HSE06 run on RbCdGeP2 [P-1] finished: calculated smallest direct gap = 1.81 eV, calculated energy gap including spin-orbit interaction = 1.64 eV
r2SCAN+rVV10 run on AuSe6Cl2 [P-1] finished: calculated smallest direct gap = 0.50 eV, calculated energy gap including spin-orbit interaction = 0.37 eV
r2SCAN+U+rVV10 run on Ba2CuCl6 [P21/c] finished: calculated smallest direct gap = 1.60 eV
HSE06 run on dibismuth triselenide (Bi2Se3) [C2/m] finished: calculated smallest direct gap = 0.88 eV; vs observed: Bi2Se3 (rhombohedral, R-3m): band gap 0.3 eV (single crystal)
r2SCAN run on Rb2BO2(OH) [Pnma] finished: calculated smallest direct gap = 3.84 eV
r2SCAN run on tristrontium tungstate (Sr3WO6) [C2/m] finished: calculated smallest direct gap = 3.61 eV, calculated energy gap including spin-orbit interaction = 3.36 eV
HSEsol run on Cs5P5Se12 [P-4] finished: calculated smallest direct gap = 2.47 eV; vs observed: optical gap 2.17 eV (approximate absorption edge)
r2SCAN+rVV10 run on La5GaTe8 [I-4] finished: calculated smallest direct gap = 1.49 eV, calculated energy gap including spin-orbit interaction = 1.13 eV
HSE06 run on actinium sesquioxide (Ac2O3) [Cmcm] finished: calculated smallest direct gap = 4.89 eV
HSE06 run on In3GaN4 [Pmn21] finished: calculated smallest direct gap = 1.13 eV, calculated energy gap including spin-orbit interaction = 1.13 eV
HSE06 run on Ti2VO5 [Cc] finished: calculated smallest direct gap = 1.33 eV, crystal density = 4.46 g/cm3, energy relative to the most stable decomposition products = 39 meV per atom
r2SCAN run on La4NS3Cl3 [P63mc] finished: calculated smallest direct gap = 3.36 eV
HSE06 run on C7H9LiO9S [P-1] finished: calculated smallest direct gap = 3.17 eV, calculated energy gap including spin-orbit interaction = 3.17 eV
r2SCAN run on YAGG (Y3Ga3Al2O12) finished: calculated smallest direct gap = 4.64 eV
HSE06 run on strontium dinitrate (Sr(NO3)2) [Pa-3] finished: calculated smallest direct gap = 5.88 eV, calculated energy gap including spin-orbit interaction = 5.87 eV
r2SCAN run on KAc2AlO5 [I4/mcm] finished: calculated smallest direct gap = 4.58 eV, calculated energy gap including spin-orbit interaction = 4.46 eV
GW (G₀W₀@r2SCAN) run on Rb2Pb(SeO4)2 [R-3m] finished: calculated smallest direct gap = 6.96 eV, Z_VBM = 0.79, quasiparticle renormalization factor Z at the CBM = 0.84, calculated energy gap including spin-orbit interaction = 6.16 eV, calculated SOC-corrected minimum direct gap = 6.53 eV
HSE06 run on Fr2FeS2 [Ibam] finished: calculated smallest direct gap = 2.43 eV, calculated energy gap including spin-orbit interaction = 2.30 eV
HSE06 run on silver(II) fluorosulfate (AgS2O6F2) [P-1] finished: calculated smallest direct gap = 2.25 eV
HSE06 run on Mg2Cd2TeSe3 [C2] finished: calculated smallest direct gap = 2.38 eV, calculated energy gap including spin-orbit interaction = 2.21 eV
r2SCAN run on CaGa2SnO6 [R3] finished: calculated smallest direct gap = 3.07 eV, calculated energy gap including spin-orbit interaction = 2.83 eV
HSE06 run on La2PuTaN5 [Cmc21] finished: calculated smallest direct gap = 1.73 eV
HSE06 run on antifluorite dirubidium selenide finished: calculated smallest direct gap = 3.07 eV, calculated energy gap including spin-orbit interaction = 2.64 eV
HSE06 run on MnUI6 [P-31m] finished: calculated smallest direct gap = 2.46 eV
HSE06 run on PdZrF6 [Fm-3m] finished: calculated smallest direct gap = 4.53 eV
r2SCAN+U run on HfTi2O5 [Cmcm] finished: calculated smallest direct gap = 1.33 eV
HSE06 run on Hg2ZnTe2Se [Imm2] finished: calculated smallest direct gap = 0.37 eV
HSE06 run on Rb3K3ZnF8 [R-3m] finished: calculated smallest direct gap = 6.54 eV, calculated energy gap including spin-orbit interaction = 6.48 eV
HSE06 run on CsLu2F7 [Cmmm] finished: calculated smallest direct gap = 8.81 eV, calculated energy gap including spin-orbit interaction = 8.73 eV, calculated SOC-corrected minimum direct gap = 8.73 eV
HSE06 run on Co3Ti3Te2O16 [Cm] finished: calculated smallest direct gap = 1.69 eV, calculated energy gap including spin-orbit interaction = 1.68 eV
HSE06 run on Ca2V(HPO4)2(PO4)·H2O [C2/c] finished: calculated smallest direct gap = 3.37 eV
HSE06 run on CsSrInBr6 [P312] finished: calculated smallest direct gap = 4.15 eV, calculated energy gap including spin-orbit interaction = 3.97 eV, calculated SOC-corrected minimum direct gap = 4.00 eV